{"compound": "Se4 Sn1 Sr2", "space_group": "I-42d, no. 122", "method": "r2SCAN+rVV10", "magnetic moment [μB per formula unit]": 0.00}